First-principles data

formula	symmetry	case	method	remark	result
NaNdSe2	R-3m	(0001) surface, ending in half a plane of Na over Se, from the bulk band edges	HSE06	4f levels left out	surface IP 4.0 eV
Na3AlS3	P2_1/c	-	r²SCAN + SOC	-	spin splitting of the valence band 0.00 meV; k-linear spin-splitting coefficient of the valence band 0.00 eV Å; spin-orbit-induced spin splitting in the conduction band 0.00 meV; spin-splitting strength α in the conduction band 0.00 eV Å